full-Heusler Co₂MnAl; DFT-r2SCAN; bulk elastic modulus 197 GPa
NbWS4 (space group Amm2); HSE06+D3(BJ) (remark: doubtful); bulk elastic modulus 74 GPa
rhombohedral BaMgIn₂ (space group R3̄m, no. 166); DFT-r2SCAN; bulk elastic modulus 33 GPa
hexagonal MnIrP (space group P6̄2m, no. 189); DFT-PBEsol; bulk elastic modulus 231 GPa
rhombohedral Nb₂V₃Mo₂ (space group R3̄m, no. 166); DFT-r2SCAN; bulk elastic modulus 186 GPa
cubic EuF₂ (europous fluoride) (space group Fm3̄m, no. 225); HSEsol; bulk elastic modulus 78 GPa [experiment: bulk modulus = 64.4 GPa (fluorite, single crystal, 300 K, adiabatic, from single-crystal constants, ultrasonic pulse)]
TaRu7 (space group P-6m2); DFT-r2SCAN; bulk elastic modulus 313 GPa
tetragonal Cu₃Ga₄Se₈ (space group P4̄, no. 81); DFT-r2SCAN; bulk elastic modulus 56 GPa
LiNiCoF6 (space group P42nm); r2SCAN+U; bulk elastic modulus 91 GPa
tetragonal yttrium digermanate; DFT-r2SCAN; bulk elastic modulus 147 GPa
rhombohedral AuSn₂P (space group R3̄m, no. 166); DFT-r2SCAN; bulk elastic modulus 78 GPa
HoPt3 (space group Pm-3m); DFT-r2SCAN; bulk elastic modulus 194 GPa
orthorhombic La₂Ir₃Ge₅ (space group Ibam, no. 72); DFT-r2SCAN; bulk elastic modulus 141 GPa
rhombohedral Fe₂Co₃NiAlSi (space group R3m, no. 160); DFT-r2SCAN; bulk elastic modulus 194 GPa
monoclinic Ba₃PdIn₃ (space group C2/m, no. 12); DFT-r2SCAN; bulk elastic modulus 27 GPa
Mg4NiMn3O8 (space group C222); r2SCAN+U; bulk elastic modulus 169 GPa
monoclinic Mg₅S₃Se₂ (space group Cm, no. 8); MACE-MPA-0 (machine-learned potential); bulk elastic modulus 53 GPa
Al3Sc2Au2Zn (space group P-4m2); SevenNet-l3i5 (machine-learned potential); bulk elastic modulus 99 GPa
tetragonal Sr₂MgCu₃As₄ (space group P4̄m2, no. 115); DFT-r2SCAN; bulk elastic modulus 73 GPa
orthorhombic TaCuAl (space group Imma, no. 74); EAM (force field) (remark: doubtful: it relaxed to a cell whose proportions differ from the given one's by over 8%); bulk elastic modulus 122 GPa
Ca3LaTe4 (space group Pm-3m); DFT-r2SCAN; bulk elastic modulus 45 GPa
monoclinic CoTi₂Se₄ (space group C2/m, no. 12); DFT-r2SCAN; bulk elastic modulus 71 GPa
trigonal Hf₃C₂N (space group P3̄m1, no. 164); DFT-r2SCAN; bulk elastic modulus 256 GPa
trigonal BaSnWO₆ (space group P312, no. 149); DFT-PBEsol; bulk elastic modulus 87 GPa